Crystal & Symmetry & Method & Remark & Result \\
\hline
Mn$_7$Co & Im$\bar{3}$m, no. 229 & DFT-PBE & doubtful & conventional cell volume 185.4 Å³; number of atoms in the cell 16 \\
Nb$_4$Rh$_4$As$_3$P & Pm, no. 6 & DFT-r2SCAN & - & conventional cell volume 181.5 Å³; number of formula units Z 1 \\
Pt$_2$CrO$_6$ & C2/m, no. 12 & r2SCAN+U & - & conventional cell volume (18 atoms) 194.9 Å³; volume per atom 10.83 Å³ \\
Ni$_2$Cu$_3$Al$_3$ & P$\bar{6}$m2, no. 187 & EAM (force field) & - & conventional cell volume 115.1 Å³; number of formula units Z 1 \\
rhombohedral elemental antimony & R$\bar{3}$m, no. 166 & DFT-PBEsol & - & conventional cell volume (hexagonal axes) 179.3 Å³; number of atoms in the cell 6; volume per atom 29.88 Å³ \\
BeGaB3O7 & P63mc & DFT-r2SCAN & - & conventional cell volume (24 atoms) 195.4 Å³ \\
LaBiGa$_2$O$_6$ & Imm2, no. 44 & DFT-PBEsol & - & conventional cell volume (Z = 2) 233.7 Å³ \\
RbNpCl$_5$ & C2/c, no. 15 & r2SCAN+rVV10 & - & conventional cell volume 858.5 Å³; number of atoms in the cell 28; volume per atom 30.66 Å³ \\
B2 MgSc & - & PET-MAD-S 1.6 (machine-learned potential) & - & conventional cell volume 46.71 Å³; number of formula units Z 1 \\
AgCNS & C2/c, no. 15 & DFT-r2SCAN & - & conventional cell volume (32 atoms) 570.2 Å³; volume per atom 17.82 Å³ \\
AuAsO4 & C2/c & DFT-r2SCAN & - & conventional cell volume (Z = 4) 368.3 Å³ \\
HgCd$_3$Te$_4$ & P$\bar{4}$3m, no. 215 & r2SCANh & - & conventional cell volume (8 atoms) 280.6 Å³; volume per atom 35.08 Å³ \\
InGaAlP$_3$ & P3m1, no. 156 & PET-MAD-S 1.6 (machine-learned potential) & - & conventional cell volume (Z = 1) 132.7 Å³ \\
LaFe$_2$P$_2$ & I4/mmm, no. 139 & PET-OMat-S (machine-learned potential) & - & conventional cell volume (Z = 2) 158.8 Å³ \\
CuAgB2Se4 & P-1 & DFT-HSE06 & - & conventional cell volume 165.0 Å³; number of atoms in the cell 8 \\
Mg$_3$Hf$_5$N$_8$ & R$\bar{3}$m, no. 166 & DFT-r2SCAN & - & conventional cell volume (hexagonal axes, 48 atoms) 538.6 Å³ \\
LiHf$_2$N$_3$ & Cmcm, no. 63 & DFT-r2SCAN & - & conventional cell volume (24 atoms) 322.6 Å³ \\
NbSSe & P$\bar{3}$m1, no. 164 & GFN1-xTB (tight binding) & doubtful: it relaxed to a cell whose proportions differ from the given one's by over 8% & conventional cell volume (Z = 2) 99.33 Å³ \\
Rb$_6$Cl$_2$IBr$_3$ & C2, no. 5 & MACE-MPA-0 (machine-learned potential) & - & conventional cell volume 1013 Å³; number of atoms in the cell 24 \\
HfRu$_3$C & Pm$\bar{3}$m, no. 221 & DFT-r2SCAN & - & conventional cell volume 66.90 Å³; number of atoms in the cell 5 \\
Au$_2$C$_2$N$_2$TeSe & P3m1, no. 156 & DFT-PBEsol & - & conventional cell volume (16 atoms) 406.6 Å³ \\
ScZn$_2$ & P6/mmm, no. 191 & PET-OMAD-S (machine-learned potential) & - & conventional cell volume (3 atoms) 49.98 Å³; volume per atom 16.66 Å³ \\
Li2CuO2 & Immm & r2SCAN+U & - & conventional cell volume (Z = 2) 97.00 Å³ \\
HfZrTa$_2$N$_2$ & Imma, no. 74 & HSEsol & - & conventional cell volume (24 atoms) 334.9 Å³ \\
MgRhGe$_2$ & Cmcm, no. 63 & DFT-r2SCAN & - & conventional cell volume (16 atoms) 264.6 Å³ \\
CuIn & R$\bar{3}$m, no. 166 & MACE-MPA-0 (machine-learned potential) & - & conventional cell volume (hexagonal axes, Z = 3) 111.5 Å³ \\
NiSi$_2$O$_5$ & P2/c, no. 13 & r2SCAN+U & - & conventional cell volume 188.0 Å³; number of formula units Z 2; volume per atom 11.75 Å³ \\
NbV$_2$C$_2$ & R$\bar{3}$m, no. 166 & DFT-r2SCAN & - & conventional cell volume (hexagonal axes) 167.0 Å³; number of formula units Z 3 \\
C$_8$H$_{15}$NO$_6$ & P2$_1$, no. 4 & r2SCAN+rVV10 & - & conventional cell volume 468.6 Å³; number of formula units Z 2 \\
Zr$_{10}$In$_3$Sb$_3$ & Fmm2, no. 42 & DFT-r2SCAN & - & conventional cell volume 1435 Å³; number of atoms in the cell 64 \\
Al5Ti3O13 & P-1 & BEEF-vdW & - & conventional cell volume (Z = 2) 408.7 Å³ \\
MgHCl & P6$_3$/mmc, no. 194 & PET-OMat-S (machine-learned potential) & - & conventional cell volume 120.9 Å³; number of formula units Z 2; volume per atom 20.15 Å³ \\